DFT results

compound  space group  method  remark  result
CsCdBr3  P63/mmc  HSE06+D3  -  unit-cell volume 334.0 Å³; number of formula units Z 2
thorium diantimonide  P4/nmm, tetragonal  BLYP  -  unit-cell volume (6 atoms) 192.0 Å³
Cs4RbKP2  P-62m  DFT-PBEsol  -  unit-cell volume 980.9 Å³; number of formula units Z 3
Cu$_{2}$TaNb$_{3}$Sb$_{6}$  Fmm2, orthorhombic  mBEEF  -  unit-cell volume 917.8 Å³; number of formula units Z 4; volume per atom 19.12 Å³
Pd$_{2}$BC$_{2}$  I4/mmm, tetragonal  DFT-PBEsol  -  unit-cell volume (10 atoms) 109.4 Å³
W$_{2}$MoC$_{2}$Si  Amm2, orthorhombic  PET-MAD-S 1.6 (machine-learned potential)  -  unit-cell volume (Z = 2) 145.2 Å³; volume per atom 12.10 Å³
Hf$_{2}$SnS$_{5}$Se  Cm, monoclinic  r2SCAN+D3(BJ)  -  unit-cell volume (18 atoms) 417.4 Å³
YPd$_{6}$Al  P4/mmm, tetragonal  MACE-MPA-0 (machine-learned potential)  -  unit-cell volume 132.0 Å³; number of atoms in the cell 8
FeZrSbO6  P312  r2SCAN+U  -  unit-cell volume (Z = 1) 104.1 Å³
CuZn$_{2}$GaTe$_{4}$  I$\bar{4}$2m, tetragonal  PET-OMat-S (machine-learned potential)  -  unit-cell volume (Z = 2) 461.6 Å³; volume per atom 28.85 Å³
ZnGa$_{2}$O$_{2}$  P$\bar{1}$, triclinic  DFT-r2SCAN  -  unit-cell volume 1146 Å³; number of atoms in the cell 80; volume per atom 14.32 Å³
MnGeS$_{4}$  C2/m, monoclinic  rVV10  -  unit-cell volume 228.3 Å³; number of atoms in the cell 12; volume per atom 19.02 Å³
zinc-blende aluminum nitride  -  DFT-PBE  -  unit-cell volume 85.25 Å³; number of formula units Z 4
RbLiZnTe$_{2}$  I$\bar{4}$m2, tetragonal  r2SCAN+rVV10  -  unit-cell volume (10 atoms) 291.1 Å³
D022 vanadium trialuminide  -  RPBE  -  unit-cell volume (8 atoms) 120.9 Å³
MgZnSnO$_{4}$  Imma, orthorhombic  MACE-MPA-0 (machine-learned potential)  -  unit-cell volume 330.2 Å³; number of atoms in the cell 28; volume per atom 11.79 Å³
W$_{2}$Cu  P6$_{3}$/mmc, hexagonal  PET-OMat-S (machine-learned potential)  -  unit-cell volume 88.15 Å³; number of formula units Z 2; volume per atom 14.69 Å³
BaCaBiSbO$_{6}$  P222, orthorhombic  DFT-r2SCAN  -  unit-cell volume (40 atoms) 594.0 Å³; volume per atom 14.85 Å³
ordered Hg$_{0.5}$Zn$_{0.5}$Br$_{2}$  R$\bar{3}$m, rhombohedral  r2SCAN+rVV10  -  unit-cell volume (hexagonal axes, 18 atoms) 488.3 Å³; volume per atom 27.13 Å³
La3AgIn2Se8  Cmc21  DFT-r2SCAN  -  unit-cell volume 1461 Å³; number of atoms in the cell 56; volume per atom 26.09 Å³
Sc3In2GaN6  Amm2  SevenNet-l3i5 (machine-learned potential)  -  unit-cell volume (Z = 2) 284.1 Å³; volume per atom 11.84 Å³
HfTi$_{2}$Sb  Cmcm, orthorhombic  DFT-r2SCAN  -  unit-cell volume 314.1 Å³; number of atoms in the cell 16; volume per atom 19.63 Å³
YNbS4  C2/c  MACE-MPA-0 (machine-learned potential)  -  unit-cell volume 528.1 Å³; number of atoms in the cell 24
Cs$_{5}$AuO$_{2}$Te  P4/mmm, tetragonal  DFT-r2SCAN  -  unit-cell volume (9 atoms) 351.3 Å³
Hf$_{5}$Zr$_{3}$As$_{2}$N$_{8}$Te$_{2}$  P3m1, trigonal  DFT-r2SCAN  -  unit-cell volume 318.0 Å³; number of formula units Z 1
TaWMo  Cmmm, orthorhombic  SevenNet-0 (machine-learned potential)  -  unit-cell volume 200.6 Å³; number of atoms in the cell 12
Ni$_{5}$SnSb  P4/mmm, tetragonal  optPBE-vdW  -  unit-cell volume 101.9 Å³; number of atoms in the cell 7; volume per atom 14.55 Å³
InSbS4  P2/m  r2SCAN+rVV10  -  unit-cell volume 138.1 Å³; number of formula units Z 1; volume per atom 23.01 Å³
NbTi3Ge4Si4  C2  DFT-r2SCAN  -  unit-cell volume 360.3 Å³; number of formula units Z 2
Zn$_{4}$SSePo$_{2}$  I$\bar{4}$2m, tetragonal  DFT-HSE06  -  unit-cell volume 422.4 Å³; number of formula units Z 2
CuAl2-type iron distannide  -  DFT-HSE06  not the ground state  unit-cell volume (12 atoms) 242.8 Å³
B$_{3}$AlP$_{2}$Sb$_{2}$  P3m1, trigonal  r2SCAN+SOC  -  unit-cell volume (Z = 1) 136.9 Å³